{"formula": "Ti3Mn", "sg": "Immm", "xc": "PBEsol", "remark": "without LO-TO splitting", "highest phonon wavenumber at q = 0 (without LO–TO splitting) [cm^-1]": 271}
{"formula": "Na3AgO2", "sg": "Ibam", "case": "O vacancy", "xc": "HSE06", "remark": "further charges may be stable", "(1+/0) thermodynamic transition level above the valence band edge [eV]": 0.85, "(1+/0) thermodynamic transition level below the conduction band edge [eV]": 1.43}